Calculated properties

| Formula | Symmetry | Case | Theory | Result |
|---|---|---|---|---|
| monoclinic Pb2Sn2SeTe3 | #12 | (100) surface plane, thickness t = 7.3 Å | r2SCAN meta-GGA | average distance from each atom to its closest neighbor 2.995 angstrom; geometric slab thickness excluding atomic radii 6.837 angstrom; minimum atomic pair distance r_min 2.910 angstrom |
| Ba2CdB2O6 | C2/m | (100) surface, 12.7 Å film | HSE06 hybrid DFT | average distance from each atom to its closest neighbor 1.709 angstrom; geometric slab thickness excluding atomic radii 12.26 angstrom; minimum atomic pair distance r_min 1.341 angstrom |
| orthorhombic FrCuO | #63 | (100) surface plane, thickness t = 15.2 Å | HSE06 hybrid DFT | average distance from each atom to its closest neighbor 2.239 angstrom; geometric slab thickness excluding atomic radii 12.19 angstrom; minimum atomic pair distance r_min 1.818 angstrom |
| cubic Ba2HoTaO6 | #225 | (110) surface plane, thickness t = 11.9 Å | DFT (PBEsol) | average distance from each atom to its closest neighbor 2.142 angstrom; geometric slab thickness excluding atomic radii 11.24 angstrom; minimum atomic pair distance r_min 1.852 angstrom |
| tetragonal ZnInSn | #129 | at the lattice parameters of ZnInGa | DFT (PBEsol) | average distance from each atom to its closest neighbor 2.662 angstrom; average distance from the Sn site to its 8 nearest neighbors 2.834 angstrom |
| orthorhombic Zn3N2 | #69 | uniaxially strained by -3.6% along [001], zero transverse strain | r2SCAN meta-GGA | average distance from each atom to its closest neighbor 1.906 angstrom; distance from zinc to the closest atom in its first coordination shell 1.802 angstrom; longest Zn bond length in the first coordination shell 2.200 angstrom |
| tetragonal Na3CoO2 | #136 | (100) surface plane, thickness t = 13.9 Å | HSE06 hybrid DFT | average distance from each atom to its closest neighbor 2.020 angstrom; geometric slab thickness excluding atomic radii 13.62 angstrom; minimum atomic pair distance r_min 1.730 angstrom |
| tetragonal K3InBr4 | #139 | (100) surface plane, thickness t = 6.5 Å | HSE06 hybrid DFT | average distance from each atom to its closest neighbor 3.210 angstrom; geometric slab thickness excluding atomic radii 3.478 angstrom; minimum atomic pair distance r_min 3.092 angstrom |
| ilmenite-type MnNiO3 | #148 | under biaxial strain of -3% in the (0001) plane, other dimensions fixed | HSE06 hybrid DFT | average distance from each atom to its closest neighbor 1.855 angstrom; distance from manganese to the closest atom in its first coordination shell 1.831 angstrom; longest Mn bond length in the first coordination shell 1.884 angstrom |
| tetragonal Sr2Ni3P4 | #115 | at the lattice parameters of Ca2Ni3P4 | r2SCAN meta-GGA | average distance from each atom to its closest neighbor 2.395 angstrom; average distance from the Sr site to its 15 nearest neighbors 3.019 angstrom |
| tetragonal CsRbCd2Bi2 | #99 | at the lattice parameters of CsRbMg2Bi2 | r2SCAN meta-GGA | average distance from each atom to its closest neighbor 3.291 angstrom; average distance from the Cd site to its 4 nearest neighbors 3.055 angstrom |
| rhombohedral CdHgS2 | #160 | (11-20) surface plane, thickness t = 4.1 Å | r2SCAN meta-GGA | average distance from each atom to its closest neighbor 2.466 angstrom; geometric slab thickness excluding atomic radii 2.487 angstrom; minimum atomic pair distance r_min 2.458 angstrom |
| Hf4Zr4Mo3WIr4 | P-43m | +3% biaxial strain in the (001) plane, other dimensions held | r2SCAN meta-GGA | average distance from each atom to its closest neighbor 2.898 angstrom; distance from molybdenum to the closest atom in its first coordination shell 2.898 angstrom; longest Mo bond length in the first coordination shell 2.900 angstrom |